Computed values

We ran DFT (PBEsol) on the La-Au-Ag-Zn compound LaAu2AgZn2 (space group P-3m1) (lattice parameters set to SrAu2AgZn2 values) and found that its resistivity from phonons at 300 K (in the basal plane) is 28.00 μΩ cm, its resistivity from phonons at 300 K (along c) is 77.64 μΩ cm, its electron-phonon coupling constant λ is 0.997 and its electrons' mean free path at 300 K is 4.107 nm.
We ran DFT (PBEsol) on the Pt-Zn compound Pt3Zn (space group P-6m2) and found that its resistivity from phonons at 300 K (in the basal plane) is 8.001 μΩ cm, its resistivity from phonons at 300 K (along c) is 12.75 μΩ cm, its electron-phonon coupling constant λ is 0.352 and its electrons' mean free path at 300 K is 8.775 nm.
We ran DFT (PBEsol) on the niobium tantalum carbide NbTa2C2 (space group R-3m) (lattice parameters set to NbV2C2 values) and found that its resistivity from phonons at 300 K (in the basal plane) is 13.37 μΩ cm, its resistivity from phonons at 300 K (along c) is 7.224 μΩ cm, its electron-phonon coupling constant λ is 0.349 and its electrons' mean free path at 300 K is 12.53 nm.
When the Y-Pd-Ag compound Y3PdAg2 (space group P4/mmm) is calculated with r2SCAN meta-GGA, the resistivity from phonons at 300 K (in the basal plane) is 19.61 μΩ cm, the resistivity from phonons at 300 K (along c) is 22.50 μΩ cm, the electron-phonon coupling constant λ is 0.436 and the electrons' mean free path at 300 K is 5.768 nm.
When BaGe2Si2 (space group P-3m1) is calculated with r2SCAN meta-GGA, the resistivity from phonons at 300 K (in the basal plane) is 19.67 μΩ cm, the resistivity from phonons at 300 K (along c) is 51.16 μΩ cm, the electron-phonon coupling constant λ is 0.372 and the electrons' mean free path at 300 K is 10.61 nm.
We ran DFT (PBEsol) on the hafnium magnesium boride HfMgB4 (space group P6/mmm) ((1,1) superlattice) (remark: doubtful) and found that its resistivity from phonons at 300 K (in the basal plane) is 7.639 μΩ cm, its resistivity from phonons at 300 K (along c) is 6.122 μΩ cm and its electron-phonon coupling constant λ is 0.195.
When the Mg-Ga compound MgGa5 (space group R32) is calculated with DFT (PBEsol), the resistivity from phonons at 300 K (in the basal plane) is 17.49 μΩ cm, the resistivity from phonons at 300 K (along c) is 17.10 μΩ cm, the electron-phonon coupling constant λ is 1.485 and the electrons' mean free path at 300 K is 4.232 nm.
We ran r2SCAN meta-GGA on the Hf-Au-Ga compound Hf4AuGa (space group I422) (remark: doubtful) and found that its resistivity from phonons at 300 K (in the basal plane) is 198.1 μΩ cm, its resistivity from phonons at 300 K (along c) is 58.77 μΩ cm, its electron-phonon coupling constant λ is 1.142 and its electrons' mean free path at 300 K is 1.312 nm.
When the lanthanum carbide La2C (space group P-3m1) is calculated with r2SCAN meta-GGA, the resistivity from phonons at 300 K (in the basal plane) is 49.50 μΩ cm, the resistivity from phonons at 300 K (along c) is 56.32 μΩ cm, the electron-phonon coupling constant λ is 0.406 and the electrons' mean free path at 300 K is 5.470 nm.
We ran DFT (PBEsol) on the Nb-Ti-Zn-In compound NbTiZnIn (space group P4mm) (lattice parameters set to HfTiZnIn values) and found that its resistivity from phonons at 300 K (in the basal plane) is 19.27 μΩ cm, its resistivity from phonons at 300 K (along c) is 92.06 μΩ cm, its electron-phonon coupling constant λ is 0.280 and its electrons' mean free path at 300 K is 6.463 nm.
When the zirconium vanadium copper germanide ZrVCu2Ge4 (space group P4mm) is calculated with r2SCAN meta-GGA, the resistivity from phonons at 300 K (in the basal plane) is 26.60 μΩ cm, the resistivity from phonons at 300 K (along c) is 77.08 μΩ cm, the electron-phonon coupling constant λ is 0.232 and the electrons' mean free path at 300 K is 11.62 nm.
We ran r2SCAN meta-GGA on the Ta-Pt-Al compound TaPtAl (space group I4mm) and found that its resistivity from phonons at 300 K (in the basal plane) is 18.76 μΩ cm, its resistivity from phonons at 300 K (along c) is 14.62 μΩ cm, its electron-phonon coupling constant λ is 0.247 and its electrons' mean free path at 300 K is 17.46 nm.